Calculations on NiTi2 in P-3m1, #164 with DFT (r2SCAN) yield a density of states within about 0.2 eV of the Fermi level of 1.006 states/eV per atom and a mean Fermi velocity of 3.114 10⁵ m/s.

With r2SCAN+rVV10, we obtain for CuAl2Se3Br in Cm an energy of formation of -0.88 eV/atom.

Calculations on RbRhS2 in R-3m, #166 with DFT (PBE) yield a computed band gap of 0.95 eV.

With optB86b-vdW, we obtain for Mg2SCl2 in R-3m, #166 an exfoliation energy of 16.7 meV/Å².

Calculations on Li3LuP2 in P-3m1, #164 (temperature: 300) with Boltzmann equation in PET-MAD, on a structure that the potential relaxed and DFT didn't yield a share of the lattice thermal conductivity that is tunnelling between modes at 300 K by the Boltzmann equation in a learned potential of 7 %, a share of the heat-carrying phonons' scattering that is by four-phonon collisions at 300 K by the Boltzmann equation in a learned potential of 10 % and a free path beyond which half of the heat is carried at 300 K by the Boltzmann equation in a learned potential of 45.6 nm.

Calculations on PdAsTe in P213, #198 with DFT (PBE) yield an energy of formation of -0.30 eV/atom.

Calculations on ordered BiSI0.5Br0.5 in P2/c, #13 with HSE06+D3 yield a computed band gap of 1.76 eV.

Calculations on Nb3TaN4 in P-6m2 (on the lattice of Nb3VN4) with DFT (PBEsol) yield a phonon-limited resistivity at 300 K of 12.8 μΩ cm.

With DFT (r2SCAN), we obtain for LaBi3 in Pm-3m a density of states within about 0.2 eV of the Fermi level of 0.536 states/eV per atom.

Calculations on Ba4Sb2B2Se9 in P2/m, #10 with r2SCAN+rVV10 yield an energy of formation of -1.24 eV/atom.

With DFT (r2SCAN), we obtain for Sc2CoGe2 in C2/m, #12 a largest atomic moment of 0.97 μB, a magnetisation of 0.00 T, a size of the spin polarisation at Fermi level of 0.0 % and a lead of parallel spins over the best other order of -6.5 meV per magnetic atom.

With hybrid DFT (HSE06), we obtain for IrSBr in R-3, #148 a computed least direct gap of 2.23 eV.

Calculations on a sheet of WSTe in R3m (4 layers) with PBE+D3(BJ) yield a cleavage energy of 0.87 J/m2.

With PET-OMAD-S (machine-learned potential), we obtain for Al2BSb3 in P3m1, #156 an elastic constant C44 of 25.96 GPa, a Poisson's ratio (Hill average) of 0.285, a Vickers hardness (empirical estimate) of 4.544 GPa, a longitudinal speed of sound in a polycrystal of 4.606 km/s, a transverse speed of sound in a polycrystal of 2.524 km/s and an elastic Debye temperature of 285.8 K.

With DFT (r2SCAN), we obtain for WGe in P-6m2, #187 a resistivity from phonons at 300 K (in the basal plane) of 23.96 μΩ cm, a resistivity from phonons at 300 K (along c) of 7.424 μΩ cm, an electron-phonon coupling constant λ of 0.171 and an electrons' mean free path at 300 K of 18.01 nm.

Experimentally, GeAs (tetragonal high-pressure phase (distorted NaCl), quenched, I4mm) has a density of 6.1 g/cm³ (X-ray density). With r2SCAN+D4, we obtain for GeAs in R3m, #160 a density of 5.05 g/cm³, an energy above competing phases of 130 meV/atom and a states at Fermi level of 0.19 per eV per atom.

Experimentally, unstrained CdS (zincblende, F-43m) has a band gap of 2.4 eV (300 K, direct). With PBE+D4, we obtain for zincblende CdS in F-43m, #216 (ε_[111] = +3.6%, uniaxial) a computed smallest direct gap of 0.982 eV.

With DFT (PBEsol), we obtain for AlSb in Pmmn, #59 (biaxially strained by +1.6% in the (100) plane) a density of states within about 0.2 eV of the Fermi level of 0.487 states/eV per atom, a mean Fermi velocity of 7.468 10⁵ m/s, an energy relative to the unstrained cell of 3.395 meV/atom and a mean in-plane stress, positive in tension of 1.210 GPa.

As measured, AgAsS2 (R-3) has a density of 4.7 g/cm³ (trechmannite). With r2SCAN+rVV10, we obtain for trechmannite AgAsS2 a density of 4.82 g/cm³, an energy above competing phases of -15 meV/atom and a cohesive energy of 3.27 eV/atom.

Calculations on LiScCl4 in P2/m with r2SCAN+rVV10 yield a computed Kane energy of the transition across the least direct gap of 0.07 eV.

Calculations on NaRe2O6 in Fm-3m with DFT (r2SCAN) yield a product of λ and the phonons' mean square energy in r2SCAN of 759 meV² and a logarithmic mean energy of the phonons that couple of 43.7 meV.

With r2SCAN+rVV10, we obtain for hexagonal MnNiSi a density of 6.66 g/cm³, an energy above competing phases of 69 meV/atom, a cohesive energy of 4.87 eV/atom and a states at Fermi level of 0.46 per eV per atom.

With hybrid DFT (HSE06), we obtain for KPaF6 in R-3, #148 a computed least direct gap of 6.71 eV.

Calculations on PbMgO3 in R3c with hybrid DFT (HSE06) yield a bulk modulus in HSE06 of 141 GPa, a shear modulus in HSE06 of 75 GPa and a Young's modulus in HSE06 of 191 GPa.